Simulation summary

At the r²SCAN+rVV10 with HSE06 band edges level, a sulfur monovacancy (V_S) in GePdS2Se [C2/m, monoclinic] (crystallographic site 4i, (x, y, z) = (0.13, 0, 0.96)) shows a unpaired electrons (charge +2) of 0.00, a unpaired electrons (charge 0) of 0.00, a unpaired electrons (charge -1) of 1 and a unpaired electrons (charge -2) of 0.00.